First-principles data

formula	symmetry	functional	remark	result
Fe₂U₃C₅	I4/mmm	r2SCAN	-	conventional cell volume (Z = 2) 248.8 Å³; volume per atom 12.44 Å³
ZrSi₂N₄	R-3m	r2SCAN	-	conventional cell volume (hexagonal axes, 21 atoms) 236.9 Å³
Ta2Re2SeTe7	P3m1	r2SCAN+rVV10	-	unit cell volume 310.5 Å³; number of atoms in the cell 12
Ni₅PtFe₂	Pmmm	PBE	-	cell volume 94.68 Å³; number of formula units Z 1; volume per atom 11.83 Å³
MgSn3Te4	I4/mmm	vdW-DF3-opt2	-	volume of the conventional unit cell 493.8 Å³; number of atoms in the cell 16; volume per atom 30.86 Å³
Si₂GeC	P-4m2	PBEsol	-	unit cell volume 60.79 Å³; number of formula units Z 1
ordered CdSe₀.₂Te₀.₈	Cm	PBE	doubtful: it relaxed to a cell whose proportions differ from the given one's by over 8%	unit-cell volume (20 atoms) 691.2 Å³
In₂Pd₅Ba	Immm	r2SCAN	-	volume of the unit cell 330.6 Å³; number of atoms in the cell 16; volume per atom 20.66 Å³
Pt₂SbTe₂	R3m	r2SCAN+rVV10	-	unit cell volume (hexagonal axes, Z = 3) 361.6 Å³
GaBaGe	P-6m2	MACE-MPA-0 (machine-learned potential)	-	unit-cell volume 84.26 Å³; number of formula units Z 1
SnTe₂	Fd-3m	PBE+D3(BJ)	-	volume of the conventional unit cell (48 atoms) 1521 Å³
Ga₂O₃	Cc	r2SCAN	-	unit cell volume (40 atoms) 412.4 Å³; volume per atom 10.31 Å³
L21 FeRu₂Si	-	SevenNet-l3i5 (machine-learned potential)	-	cell volume V 206.9 Å³; number of formula units Z 4
TiNbO4	Cmmm	r2SCAN	-	unit cell volume 133.3 Å³; number of formula units Z 2
CdRb₂F₂Cl₂	I4/mmm	r2SCAN	-	volume of the conventional unit cell (Z = 2) 332.4 Å³
Pd2AuSn2	P-3m1	BEEF-vdW	-	conventional cell volume (Z = 1) 105.1 Å³
PtGeIrAsS₂	Pc	r2SCAN+rVV10	-	unit-cell volume (12 atoms) 198.8 Å³
Al₆CoSr	P4/mmm	r2SCAN	-	unit cell volume (8 atoms) 151.3 Å³
wurtzite CdSe	-	r2SCAN	-	cell volume V 116.0 Å³; number of formula units Z 2
MnCrEu₂Sb₄	Imm2	PET-OMat-S (machine-learned potential)	-	volume of the unit cell (Z = 2) 420.9 Å³; volume per atom 26.31 Å³
Sb₂F₃	R3	r2SCAN+rVV10	-	unit-cell volume (hexagonal axes) 688.2 Å³; number of atoms in the cell 30; volume per atom 22.94 Å³
HgBaPH	P4/nmm	HSE06	-	unit cell volume (8 atoms) 177.8 Å³
CuPt-ordered InGaP2	R3m	PBEsol	-	volume of the conventional unit cell (hexagonal axes) 272.1 Å³; number of formula units Z 3; volume per atom 22.68 Å³
ordered Sn₀.₂₅Si₀.₅Ge₀.₂₅O₂	P2	PBEsol	-	unit cell volume (12 atoms) 109.3 Å³; volume per atom 9.111 Å³